First-principles data

TlNiCrS3 (space group P21/m) by r2SCAN → Ni local moment -1.08 μ_B, Cr local moment 2.68 μ_B
Zr6MnSn2 (space group P-62m) by r2SCAN → Mn local moment 2.91 μ_B
Sc6AuSb2 (space group P-62m) by r2SCAN → Au local moment 0.09 μ_B, Sb local moment -0.04 μ_B
CaPu2B10O19 (space group C2) by r2SCAN+U → Pu local moment 4.34 μ_B
Fe2NiSi (space group F-43m) by r2SCAN → Ni local moment 0.58 μ_B
Na3NpTi2S6 (space group C2/m) by r2SCAN → Np local moment 3.39 μ_B, Ti local moment 0.91 μ_B
Ba6RhS2Cl3 (space group C2/m) by r2SCAN+rVV10 → Rh local moment -0.05 μ_B
CsV2Br6 (space group C2/m) by r2SCAN+U+rVV10 → V local moment 2.26 μ_B
YbAgS2 (space group I41/amd) by r2SCAN → Yb local moment 0.60 μ_B
VFe2Pd6 (space group C2/m) by r2SCAN → V local moment -1.92 μ_B, Fe local moment 3.39 μ_B
Zr8VSn2 (space group Immm) by r2SCAN → V local moment -1.50 μ_B
Ce3Br7Cl (space group P3m1) by r2SCAN+rVV10 → Ce local moment 1.28 μ_B